Calculated properties

compound  symmetry  method  remark  top zone-centre optical mode [cm⁻¹]
cubic In3AlF6  Fm-3m  r2SCAN  has imaginary modes; without LO-TO splitting  545